Calculated properties

Electrons in double perovskite Ca2AlNbO6 was studied in HSE06 + spin-orbit coupling, where its thermoelectric power at 900 K and a carrier density of 1e+18 cm⁻³ equals -807 μV K⁻¹, its thermoelectric power at 900 K and a carrier density of 1e+19 cm⁻³ equals -608 μV K⁻¹, its thermoelectric power at 900 K and a carrier density of 1e+20 cm⁻³ equals -411 μV K⁻¹ and its thermoelectric power at 900 K and a carrier density of 1e+21 cm⁻³ equals -222 μV K⁻¹.

tetragonal BeCdSn2As4 (I-42m) was studied in r2SCAN+rVV10, where its hole effective mass m_h* in the (001) plane equals 0.41 m₀ and its m*_h,∥c equals 0.37 m₀.

Cl on Te's site next to a vacancy of Te in ZnTe (F-43m) was studied in r2SCAN (remark: the host may rearrange around Cl_Te–v_Te(+1)), where its metastable E(+1/+2) - E_VBM equals -0.18 eV.

Within r2SCAN+rVV10, tetragonal PdHg(101) on top of cubic PtP2(100) is found to have a shortest interfacial contact distance of 2.28 Å and an interface dipole Δ of -0.55 eV.

Within r2SCAN+U, tetragonal Ba2AlMoO6 (I4/mmm) is found to have a largest sphere-integrated spin magnetic moment of 0.52 Bohr magnetons.

Within r2SCAN+rVV10, Li2Ca3Cl8 (Cmce) is found to have a mean Bader basin volume V_Bader of Li of 3.8 Å³, a mean Bader basin volume V_Bader of Ca of 13.1 Å³ and a mean Bader basin volume V_Bader of Cl of 34.8 Å³.

tetragonal CoNiAl2(100) surface (P4/mmm) (top layer a half-occupied layer of Al, then CoNi) was studied in r2SCAN, where its WF equals 4.17 eV.

Within r2SCAN+rVV10 with HSE06 band edges, the V_Tm defect in monoclinic Na3Tm2InSe6 (C2/m) (in the growth that favours it most) (remark: further charges may be stable) is found to have a defect formation energy at the valence band maximum (q = +3) of 0.44 eV, a defect formation energy at the valence band maximum (q = +2) of 0.74 eV, a defect formation energy at the valence band maximum (q = +1) of 1.10 eV, a defect formation energy at the valence band maximum (q = -1) of 3.31 eV, a defect formation energy at the valence band maximum (q = -2) of 4.08 eV and a defect formation energy at the valence band maximum (q = -3) of 5.30 eV.

tetragonal Ta2V2WCr (P4mm) was studied in PBEsol, where its volume equals 14.7 Å^3/atom.

RbAgO2 (Cmcm) was studied in LDA, where its average electronic part of the relative permittivity equals 3.964 and its polarization-averaged long-wavelength refractive index equals 1.991.

Within r2SCAN, SrV2O6 (Pnma) is found to have an average vibrational frequency of the strontium atoms of 129 cm-1, an average vibrational frequency of the vanadium atoms of 376 cm-1 and an average vibrational frequency of the oxygen atoms of 442 cm-1.

Zn5S2Se2Te (R3m) (+3% biaxial strain in the (10-10) plane) was studied in r2SCAN (remark: without LO-TO splitting), where its highest optical phonon frequency at Γ equals 311 cm-1.